Calculations on Cs2TeS (Pnma) with r²SCAN+rVV10 yield an E_hull of 0.0 meV/atom, an E_coh of 2.92 eV/atom, a mass density of 4.39 g/cm^3 and a DFT+SOC formation energy of -1.133 eV/atom. With r2SCAN meta-GGA, we obtain for AuGeSiP3 (#8) (at 300 K) a median free path of the heat carriers of 160 nm, a median speed of heat-carrying phonons of 2.7 km/s and a median lifetime of heat-carrying phonons of 61 ps. With r2SCAN meta-GGA, we obtain for YPt2B(0001) (#180) (terminated by half a plane of B, with YPt2 beneath) an average surface formation energy of 1.83 J m-2 and a mean tensile surface stress τ (in-plane average) of 0.8 N/m. With r²SCAN+rVV10, we obtain for Na3CeZr2Te6 (#12) a formation enthalpy of -1.2 eV/atom. With r2SCAN meta-GGA, we obtain for CaPd2Au3 (#191) an unscreened plasma energy of the conduction electrons of 5.22 eV, a lowest unscreened intraband plasma energy over electric-field directions of 5.03 eV, a Q_LSP (−ε′/ε″) at 633 nm of 0.38, a percentage of solar radiation absorbed by an opaque slab of 40 %, a visible light transmittance of a 10 nm film of 32 % and a width of the hyperbolic region of 0.00 eV. Calculations on Mo9Ge (P4/mmm) with r2SCAN meta-GGA yield a formation enthalpy of 0.0 eV/atom. With r2SCAN meta-GGA, we obtain for CuAu6Ga (#139) a mean atoms-in-molecules (AIM) charge on Cu of 0.36 e, a mean atoms-in-molecules (AIM) charge on Au of -0.19 e and a mean atoms-in-molecules (AIM) charge on Ga of 0.78 e. With HSE06 hybrid DFT, we obtain for Mn6O7F5 (#38) a calculated min. direct gap of 2.46 eV. Calculations on CoNi2B (#1) with PET-OMat-S (machine-learned potential) yield a bulk modulus K of 236 GPa. With r²SCAN + spin-orbit coupling, we obtain for holes in CaAl4O7 (#15) (remark: The holes are so heavy that they may hop rather than move in bands, which the calculation assumes) a Seebeck coefficient α for a doping density of 1e+18/cm³ at 900 K of 843 μV K⁻¹, a Seebeck coefficient α for a doping density of 1e+19/cm³ at 900 K of 645 μV K⁻¹, a Seebeck coefficient α for a doping density of 1e+20/cm³ at 900 K of 446 μV K⁻¹ and a Seebeck coefficient α for a doping density of 1e+21/cm³ at 900 K of 247 μV K⁻¹. With r2SCAN meta-GGA, we obtain for tin-119 Mössbauer spectra of Pt4GaSn (#123) a Sn IS vs. CaSnO3 or SnO2 of 1.38 mm/s, a Sn quadrupole splitting of 0.78 mm/s, a main component V_zz of the EFG tensor at Sn of -9.45 ×10²¹ V/m² and a quadrupole asymmetry parameter for tin of 0.00. With r²SCAN and r²SCAN+rVV10, we obtain for SrLa2Te4 (#122) a largest linear electro-optic coefficient of 1.13 pm/V, a maximum electro-optic figure of merit n³r of 31.7 pm/V and a maximum n³r/ε with ε along the applied field of 1.64 pm/V. Calculations on MgIrIn (#70) with r2SCAN meta-GGA yield an absorptive part of the interband relative permittivity at 3 eV of 9.2 and an absorptive part of the interband relative permittivity at 5 eV of 9.8. Calculations on SrCrF6 (#166) with MACE-MPA-0 (machine-learned potential) yield a lowest optical phonon frequency at Γ (imaginary shown as negative) of 47.04 cm-1. Calculations on MoFePt2 (I4/mmm) with r2SCAN meta-GGA yield a total magnetic moment per atom of 0.5 μB/atom. With r2SCAN meta-GGA, we obtain for Zn3BeSe4 (#215) a Zn-projected ⟨ω_ph⟩ of 150 cm-1, a Be-projected ⟨ω_ph⟩ of 426 cm-1 and a Se-projected ⟨ω_ph⟩ of 164 cm-1. Calculations on Fe3CuN (Pm-3m) with DFT (PBEsol) yield a formation enthalpy of -0.1 eV/atom. With PET-OMAD-S (machine-learned potential), we obtain for ordered W0.5Mo0.5Si0.5Ge1.5 (#38) a formation enthalpy of -0.2 eV/atom. Calculations on LaMgCuGe2 (#119) with r2SCAN meta-GGA yield a n(La 5d) per atom summed over filled states of 2.2, a DOS-weighted average of E − E_F over occupied La 5d states of -2.80 eV, a n(La 4f) per atom summed over filled states of 0.2, a DOS-weighted average of E − E_F over occupied La 4f states of -1.77 eV, a n(Cu 3d) per atom summed over filled states of 9.7 and a DOS-weighted average of E − E_F over occupied Cu 3d states of -3.41 eV. With r2SCAN meta-GGA, we obtain for NaPu(PO4)2 (#12) a minimum P–O interatomic distance of 1.47 Å, a minimum Pu–O interatomic distance of 2.11 Å and a minimum Na–O interatomic distance of 2.27 Å. With GLLB-SC, we obtain for ordered Ba0.5Sr0.5SnN2 (#82) (1 + 1 superlattice) a m_h* (harmonic average over directions) of 1.458 m_0. Calculations on Y4RuPd3 (#123) with r2SCAN meta-GGA yield a n(Y 4d) per atom summed over filled states of 2.0, a DOS-weighted average of E − E_F over occupied Y 4d states of -2.35 eV, a n(Ru 4d) per atom summed over filled states of 7.5, a DOS-weighted average of E − E_F over occupied Ru 4d states of -1.77 eV, a n(Pd 4d) per atom summed over filled states of 9.3 and a DOS-weighted average of E − E_F over occupied Pd 4d states of -3.42 eV. Calculations on Sr2Zn7F18 (#2) with r2SCAN meta-GGA yield an effective mass of electrons at an angle of 12° to [101] of 0.51 m_0 and a m_e* perpendicular to that axis of 0.49 m_0. Calculations on CrMn2Fe5 (I4/mmm) with r2SCAN meta-GGA yield a wavelength of the reflectance dip of 450 nm and a reflectance at the local minimum of the reflection spectrum of 50 %. With r2SCAN meta-GGA, we obtain for the (100) surface of Ca8As5Br (I-4) a surface formation energy of 0.7 J m-2. With r²SCAN+rVV10, we obtain for AsSb3Se4Te2 (#160) an average electron effective mass of 0.11 m_0. With r2SCAN meta-GGA, we obtain for NdClF2 (#63) an average electron effective mass of 0.94 m_0. Calculations on V3Rh6Ga (#11) with r2SCAN meta-GGA yield a minimum Rh–Ga interatomic distance of 2.49 Å and a minimum V–Rh interatomic distance of 2.50 Å. Calculations on LuAu5 (F-43m) with DFT (PBEsol) yield an atomic volume of 19 Å^3/atom. Calculations on Ba2WF8 (C2/m) with r²SCAN+U (remark: has imaginary modes; without LO-TO splitting) yield a highest phonon wavenumber at q = 0 (without LO–TO splitting) of 623 cm-1. In experiments on PdTe2 (Cd(OH)2 (C6) type, P-3m1), the density is 8.33 g/cm³ (single crystal, pycnometry). With r2SCAN meta-GGA, we obtain for PdTe2 (Pa-3) a mass density of 8.11 g/cm^3, a formation energy ΔE_cp relative to the most competing phases of 43 meV/atom, an E_coh of 3.17 eV/atom and a density of states at the Fermi level of 0.42 per eV per atom. With r2SCAN meta-GGA, we obtain for HoRh6Ge4 (#187) a Re ε_r at 633 nm wavelength of 0.51 and an ε_2 at 633 nm of 21.